First-principles data

P-site Ge in marcasite-type RuP2 (space group Pnnm, no. 58) was studied in r2SCAN with HSE06 band edges, where its unpaired electrons (charge 0) equals 1 and its unpaired electrons (charge -1) equals 0.00.

Within r2SCAN+rVV10 with HSE06 band edges, S-site N in stibnite Sb2S3 (space group Pnma, no. 62) (site 4c at 0.38 0.25 0.56) is found to have a unpaired electrons (charge +3) of 2, a unpaired electrons (charge +2) of 1, a unpaired electrons (charge +1) of 0.00 and a unpaired electrons (charge -1) of 0.00.

Interstitial Al in SrAl2S4 (space group Fddd) was studied in r2SCAN with HSE06 band edges, where its unpaired electrons (charge +3) equals 0.00, its unpaired electrons (charge +2) equals 1, its unpaired electrons (charge +1) equals 0.00 and its unpaired electrons (charge -1) equals 0.00.

Within r2SCAN+rVV10 with HSE06 band edges, a Se-on-Te antisite in In2TeSe2 (space group I4_1md, no. 109) is found to have a unpaired electrons (charge +1) of 1 and a unpaired electrons (charge 0) of 0.00.

An Al self-interstitial in MgAl2S4 (space group R-3m, no. 166) was studied in r2SCAN+rVV10 with HSE06 band edges (remark: further charges may be stable), where its unpaired electrons (charge +3) equals 0.00, its unpaired electrons (charge +2) equals 1 and its unpaired electrons (charge +1) equals 0.00.

Within r2SCAN with HSE06 band edges, a Sb vacancy defect in LaPdSbO6 (space group P312, no. 149) is found to have a unpaired electrons (charge -4) of 1 and a unpaired electrons (charge -5) of 0.00.

Within r2SCAN with HSE06 band edges, a N self-interstitial in B1 ScN is found to have a unpaired electrons (charge +1) of 0.00, a unpaired electrons (charge 0) of 1 and a unpaired electrons (charge -1) of 0.00.

Within r2SCAN with HSE06 band edges, C vacancy in Y4C7 (space group P21/c) (site 4e at 0.21 0.12 0.95) (remark: further charges may be stable) is found to have a unpaired electrons (charge +3) of 1 and a unpaired electrons (charge +2) of 0.00.

O-site N in Y3ScO6 (space group R-3, no. 148) (site 18f at 0.03 0.21 0.4) was studied in r2SCAN with HSE06 band edges, where its unpaired electrons (charge +3) equals 0.00, its unpaired electrons (charge +2) equals 1, its unpaired electrons (charge +1) equals 0.00, its unpaired electrons (charge 0) equals 1 and its unpaired electrons (charge -1) equals 0.00.

Cu-site Cr in CuGa3As2Te2 (space group P-4m2, no. 115) was studied in r2SCAN+rVV10 with HSE06 band edges, where its unpaired electrons (charge 0) equals 5.

The vacancy in α-Ge was studied in r2SCAN with HSE06 band edges (remark: In silicon so small a cell misses the pairing of the vacancy's bonds, so +1 comes out stable, which it isn't, and in r2SCAN the levels were 0.4 eV off), where its unpaired electrons (charge 0) equals 0.00, its unpaired electrons (charge -1) equals 1, its unpaired electrons (charge -2) equals 0.00 and its unpaired electrons (charge -3) equals 1.

Within r2SCAN with HSE06 band edges, F on O's site in Al2GeO4F2 (space group Pnma) (site 4c at 0.03 0.25 0.28) is found to have a unpaired electrons (charge +1) of 0.00, a unpaired electrons (charge 0) of 1 and a unpaired electrons (charge -1) of 0.00.

N-site C in Li5La5Si4N12 (space group P-4b2, no. 117) (site 4g at 0.21 0.71 0) was studied in r2SCAN with HSE06 band edges, where its unpaired electrons (charge +1) equals 2, its unpaired electrons (charge 0) equals 1 and its unpaired electrons (charge -1) equals 0.00.

Within r2SCAN+rVV10 with HSE06 band edges, Sb-site O in Ba3Sr3Sb2N2 (space group P6_3/mmc, no. 194) (site 2a at 0 0 0) (remark: further charges may be stable) is found to have a unpaired electrons (charge +1) of 0.00 and a unpaired electrons (charge 0) of 1.

O-site C in cubic MgO2 was studied in r2SCAN with HSE06 band edges, where its unpaired electrons (charge +2) equals 0.00, its unpaired electrons (charge +1) equals 1, its unpaired electrons (charge 0) equals 0.00, its unpaired electrons (charge -1) equals 1 and its unpaired electrons (charge -2) equals 0.00.

Within r2SCAN+rVV10 with HSE06 band edges, Sb on Te's site in AgAlTe2 (space group I-42d) is found to have a unpaired electrons (charge 0) of 1 and a unpaired electrons (charge -1) of 0.00.